First-principles data

[PET-OMAD-S (machine-learned potential)] hexagonal AgH (silver monohydride) (No. 194): unit cell volume (Z = 2) = 39.18 Å³
[SOGGA] cubic EuMg₂La (No. 225): unit cell volume (16 atoms) = 478.6 Å³
[r²SCAN+rVV10] tetradymite-type Hf₂PTe₂: volume of the unit cell (hexagonal axes, 15 atoms) = 370.7 Å³
[r²SCAN+rVV10] rhombohedral PbZn₂SnO₆ (No. 148): unit cell volume (hexagonal axes, 60 atoms) = 702.6 Å³, volume per atom = 11.71 Å³
[MACE-MPA-0 (machine-learned potential)] trigonal Sn₃SSeTe (No. 156): conventional cell volume = 170.4 Å³, number of formula units Z = 1, volume per atom = 28.41 Å³
[DFT-r2SCAN] monoclinic Ba₈Pd₂In₃ (No. 12): unit cell volume = 1074 Å³, number of atoms in the cell = 26
[DFT-PBEsol] tetragonal Ga₃SbAs₂ (No. 119): volume of the unit cell = 295.3 Å³, number of formula units Z = 2, volume per atom = 24.61 Å³
[r²SCAN+rVV10] triclinic La₅C₂I₉ (No. 2): cell volume V = 1139 Å³, number of formula units Z = 2, volume per atom = 35.59 Å³
[DFT-PBEsol] InGaAl3Sb5 (Cm): cell volume = 602.9 Å³, number of formula units Z = 2
[PW91] α-quartz silicon(IV) oxide: unit cell volume (Z = 3) = 115.1 Å³, volume per atom = 12.79 Å³
[MACE-MPA-0 (machine-learned potential)] tetragonal Ba₂CeSnO₆ (No. 123): conventional cell volume (Z = 1) = 162.4 Å³
[DFT-r2SCAN] monoclinic Mn₂AlGe₂ (No. 12): cell volume V (Z = 2) = 161.4 Å³
[DFT-HSE06] orthorhombic In₃AlP₃As (No. 25): unit cell volume = 199.4 Å³, number of formula units Z = 1
[PET-OMAD-S (machine-learned potential)] monoclinic Au₃In₂Bi (No. 12): cell volume = 259.8 Å³, number of atoms in the cell = 12, volume per atom = 21.65 Å³
[DFT-PBE] HfVO4 (Pc): volume of the conventional unit cell = 129.6 Å³, number of formula units Z = 2
[PBE+U] orthorhombic Ba₄AuMnO₆ (No. 63): unit cell volume (48 atoms) = 907.7 Å³
[DFT (LDA)] rock-salt tin(II) selenide (No. 225): unit cell volume = 204.1 Å³, number of formula units Z = 4
[DFT-r2SCAN] MgCu2-type YbPt₂: unit cell volume = 441.8 Å³, number of formula units Z = 8
[PET-OMat-S (machine-learned potential)] rhombohedral LiPC₂O₆ (No. 155): cell volume V (hexagonal axes) = 308.0 Å³, number of atoms in the cell = 30, volume per atom = 10.27 Å³
[r²SCAN+rVV10] monoclinic In₄I₃Br (No. 13): volume of the unit cell (16 atoms) = 576.0 Å³
[DFT-PBEsol] tetragonal WMn₂Pt (No. 123): cell volume (4 atoms) = 51.71 Å³
[DFT-PBE] hexagonal Ti₂Sn (No. 194): unit-cell volume = 111.9 Å³, number of formula units Z = 2
[DFT-PBEsol] Ta3Ag (Pm-3n): unit cell volume = 139.0 Å³, number of formula units Z = 2
[B3LYP] Li2In2GeSe6 (Cc): volume of the unit cell = 1248 Å³, number of formula units Z = 4, volume per atom = 28.37 Å³
[DFT-r2SCAN] Tl8Pb (I4/mmm): volume of the unit cell (18 atoms) = 545.0 Å³
[DFT-PBEsol] Sc2HfTiN4 (R-3m): unit cell volume (hexagonal axes) = 256.6 Å³, number of formula units Z = 3
[DFT-r2SCAN] orthorhombic NbNiSi (No. 74): unit cell volume (Z = 4) = 155.7 Å³
[vdW-DF-C09] cubic KNaZn₂F₆ (No. 225): unit-cell volume (40 atoms) = 525.1 Å³
[GFN1-xTB (tight binding)] trigonal MoSSe (No. 156) (remark: doubtful: it relaxed to a cell whose proportions differ from the given one's by over 8%): volume of the conventional unit cell (Z = 4) = 228.0 Å³
[PET-MAD-S 1.6 (machine-learned potential)] tetragonal YRe₄Si₂ (No. 136): conventional cell volume (14 atoms) = 221.9 Å³
[N12] orthorhombic PbV₂O₆ (lead(II) metavanadate) (No. 21): unit cell volume = 806.4 Å³, number of formula units Z = 6, volume per atom = 14.93 Å³
[DFT-PBEsol] hexagonal BaPdO₃ (No. 186): cell volume (10 atoms) = 148.1 Å³